DFT results

rhombohedral InNiO3 (space group R3c, #161); DFT (PBEsol); conventional cell volume (hexagonal axes, 30 atoms): 310.9 Å³
rhombohedral InSc2GaO6 (space group R3, #146); DFT (PBEsol); conventional cell volume (hexagonal axes): 341.4 Å³; number of atoms in the cell: 30; volume per atom: 11.38 Å³
trigonal In7Sn2 (space group P-31m, #162); hybrid DFT (HSE06); conventional cell volume (9 atoms): 241.3 Å³
orthorhombic HfNbTi2O8 (space group Cmmm, #65); DFT (r2SCAN); conventional cell volume (Z = 2): 272.5 Å³; volume per atom: 11.35 Å³
trigonal ZrVBr6 (space group P-31m, #162); r2SCAN+D3(BJ); conventional cell volume: 241.7 Å³; number of formula units Z: 1
hexagonal Al5Zn (space group P-6m2, #187); mBEEF; conventional cell volume: 96.06 Å³; number of formula units Z: 1
rhombohedral Rb2Na2HgAs2 (space group R-3m, #166); DFT (PBEsol); conventional cell volume (hexagonal axes, Z = 3): 735.6 Å³; volume per atom: 35.03 Å³
monoclinic PdCl2 (space group C2/c, #15); r2SCAN+rVV10; conventional cell volume: 275.5 Å³; number of atoms in the cell: 12
Zr4PdNi (space group I422); optB88-vdW; conventional cell volume (12 atoms): 230.9 Å³
orthorhombic In3GaN3Sb (space group Pmm2, #25); MACE-MPA-0 (machine-learned potential); conventional cell volume (Z = 1): 144.4 Å³
orthorhombic Ag2PtI3Br (space group Amm2, #38); SCAN; conventional cell volume: 427.6 Å³; number of formula units Z: 2; volume per atom: 30.55 Å³
tetragonal LaGa3 (space group I4/mmm, #139); DFT (PBEsol); conventional cell volume (Z = 8): 672.3 Å³
tetragonal Ba2YTaO6; PET-OMAD-S (machine-learned potential); conventional cell volume (20 atoms): 297.1 Å³; volume per atom: 14.86 Å³
orthorhombic CrAs (space group Pnma, #62); DFT (LDA); conventional cell volume: 106.1 Å³; number of atoms in the cell: 8
monoclinic K2CaSn2S4 (space group C2/m, #12); r2SCAN+D3(BJ); conventional cell volume (Z = 2): 532.9 Å³
orthorhombic NiPtGe4 (space group P21212, #18); hybrid DFT (HSE06); conventional cell volume (12 atoms): 197.5 Å³
rhombohedral HgZn4SeTe4 (space group R3m, #160); DFT (LDA); conventional cell volume (hexagonal axes): 823.6 Å³; number of formula units Z: 3; volume per atom: 27.45 Å³
Ca2Pd8As (space group P4/mmm); DFT (r2SCAN); conventional cell volume: 185.9 Å³; number of formula units Z: 1
cubic PaRu2In (space group Fm-3m, #225); DFT (r2SCAN); conventional cell volume (Z = 4): 294.2 Å³
rhombohedral Mo3Se4 (space group R-3, #148); r2SCAN+rVV10; conventional cell volume (hexagonal axes): 897.5 Å³; number of atoms in the cell: 42
tetragonal Co3Be7Si2 (space group I4/mmm, #139); DFT (r2SCAN); conventional cell volume: 214.6 Å³; number of atoms in the cell: 24
rhombohedral HfSi4CGe4 (space group R3m, #160); DFT (r2SCAN); conventional cell volume (hexagonal axes, Z = 3): 578.2 Å³
tetragonal NbV4C4 (space group I4/m, #87); DFT (r2SCAN); conventional cell volume: 186.1 Å³; number of formula units Z: 2; volume per atom: 10.34 Å³
cadmoselite (CdSe); DFT (PBEsol); conventional cell volume (Z = 2): 112.6 Å³; volume per atom: 28.15 Å³